Calculated properties

LaPd5Si2 in Immm / DFT-r2SCAN / resistivity–mean free path product along the worst axis: 25.9 ×10⁻¹⁶ Ω m²
NiPtSi$_{4}$ in No. 18 / DFT-PBEsol / formation energy per atom: -0.40 eV per atom
rocksalt cadmium monosulfide in No. 225, +0.5% biaxial strain parallel to (110) / DFT-r2SCAN / strain energy: 0.440 meV/atom / mean in-plane stress (negative in compression): 0.697 GPa
NiGa2Se4 in P-3m1 / DFT-HSE06 / computed electronic band gap: 1.51 eV
Tl$_{2}$PbTe$_{2}$ in No. 166 / r²SCAN+rVV10 / average electron effective mass: 0.17 m₀
Pd$_{3}$PtCu$_{12}$ in No. 123 / DFT-r2SCAN / average Pd Bader charge: -0.40 e / average Pt Bader charge: -0.69 e / average Cu Bader charge: 0.16 e
TaCoGe in No. 216 / DFT-r2SCAN / Bader volume averaged over Ta sites: 14.4 Å³ / Bader volume averaged over Co sites: 13.9 Å³ / Bader volume averaged over Ge sites: 17.2 Å³
AgSnAsS4 in Imma / DFT-r2SCAN / average electron effective mass: 0.35 m₀
K$_{3}$Na$_{2}$LiTeO$_{6}$ in No. 9 / DFT-r2SCAN / pressure coefficient of the band gap dE_g/dP: 90.2 meV/GPa / computed slope of E$_{g}$ versus the natural logarithm of volume: -5.47 eV / computed V(∂E$_{g}$^dir/∂V): -5.44 eV / B: 60.6 GPa
BaSb2F12 in P-1, interstitial F / r²SCAN+rVV10 with HSE06 band edges / ε(0/1+) − E$_{v}$: 1.91 eV / E$_{c}$ − ε(0/1+): 5.48 eV / ε(1-/0) − E$_{v}$: 3.00 eV / E$_{c}$ − ε(1-/0): 4.38 eV
film of Co$_{2}$Si(001) on PbSe(110), fit 2 / r²SCAN+rVV10 (remark: this method failed a lab check: work of separation) / ideal work of separation: 1.87 J m-2
CaZrN2 in P4/nmm / DFT-r2SCAN / median optical excitation energy: 5.952 eV
Sc2Hf2Sn2N in I4/mmm / DFT-r2SCAN / DOS at E$_{F}$ with SOC: 0.67 per eV per atom
single-layer MoSSe (S side down) supported on Ti$_{3}$C$_{2}$Cl$_{2}$ / r²SCAN+rVV10 / ideal work of separation (unrelaxed): 0.289 J m-2 / interface distance d: 3.251 angstrom / contact work function: 4.535 eV / change in E$_{vac}$ after adding the 2D layer: -0.520 eV
YbAuBi in No. 186 / DFT-r2SCAN / electron–phonon mass-enhancement parameter λ: 0.27 / share of the total EPC constant due to the three lowest-frequency phonon branches: 46 % / superconducting T$_{c}$: 0.00 K / superconducting critical temperature T$_{c}$ (anisotropic calculation): 0.00 K / γ (with electron-phonon mass enhancement): 2.6 mJ/(K² mol of formula units) / total DOS at the Fermi level (both spins): 0.29 per eV per atom
RbGeSbS4 in P21/c / r²SCAN+rVV10 / mean atomic volume: 27.4 Å^3/atom
Cs$_{2}$GeW$_{3}$O$_{12}$ in No. 5 / DFT-r2SCAN / 5p orbital population per Cs atom (occupied states): 6.0 / centre of gravity of the occupied Cs 5p states with respect to the top of the valence band: -6.06 eV / 4s orbital population per Ge atom (occupied states): 0.5 / centre of gravity of the occupied Ge 4s states with respect to the top of the valence band: -7.68 eV / 4p orbital population per Ge atom (occupied states): 0.9 / centre of gravity of the occupied Ge 4p states with respect to the top of the valence band: -4.70 eV
Ba2Pt6ZnSn in C2/m / DFT-r2SCAN / average Ba Bader charge: 1.38 e / average Pt Bader charge: -0.66 e / average Zn Bader charge: 0.45 e / average Sn Bader charge: 0.76 e
CoNi$_{2}$Cu$_{2}$ in No. 164 / vdW-DF-cx / computed electronic band gap: 0.00 eV
Fe8Al2Si in C2/m, (010) surface, ending in Fe8Al2Si over Fe8Al2Si / DFT-r2SCAN / surface energy γ: 2.15 J m-2
tungstia in No. 204 / r²SCAN shifted to the HSE06 gap / α at 589 nm (direct transitions only): 0.0065 per μm / limiting efficiency of a 0.5-micrometre-thick solar cell based on the direct absorption spectrum: 7.3 %
Ta$_{5}$Mo$_{4}$B$_{2}$ in No. 65 / DFT-r2SCAN / density ρ: 13.53 g/cm^3 / energy above the convex hull of competing phases: 22 meV/atom / cohesive energy E$_{c}$: 7.23 eV per atom / N(E$_{F}$): 0.43 per eV per atom
chalcopyrite cadmium silicon diarsenide, As$_{Si}$ center / r²SCAN with HSE06 band edges / E$_{ZPL}$ (hole capture, initial charge 0): 1.01 eV / E$_{rel}$ (h⁺ capture at q = 0): 0.15 eV / mean phonon energy E$_{ph}$ for capture of a hole by the 0 charge state: 28 meV / lower bound to the Huang-Rhys S factor for hole capture at a centre in charge state 0: 5.2 / classical hole capture barrier (q = 0): 1.29 eV / vertical emission energy for radiative hole capture by the 0 state: 0.86 eV
ZnInAl in No. 11 / DFT-r2SCAN / Zn 3d PDOS at E$_{F}$ (states/eV/Zn atom): 0.010 / In 5s PDOS at E$_{F}$ (states/eV/In atom): 0.12 / In 5p PDOS at E$_{F}$ (states/eV/In atom): 0.33 / Al 3p PDOS at E$_{F}$ (states/eV/Al atom): 0.23